VMgCa2O4 [Cmmm, orthorhombic]
functional: r2SCAN-L
remark: not the ground state
CBM effective mass: 0.36 m₀

Hg5Mn2 [P4/mbm, tetragonal]
functional: r2SCAN meta-GGA
DOS at EF with SOC: 0.35 per eV per atom

TlTeS [P1], +2.25% biaxial strain in the (001) plane, other dimensions held
functional: r2SCAN meta-GGA
min. optical phonon freq. at Γ (imag. as negative): 29.79 cm-1

MgTiIr2 [Fm-3m]
functional: r2SCAN meta-GGA
slope of Eg versus pressure: 5.5 meV/GPa
calculated V(dE_g/dV): -1.18 eV
calculated volume deformation potential of the minimum direct band gap: -0.82 eV
bulk modulus B: 215 GPa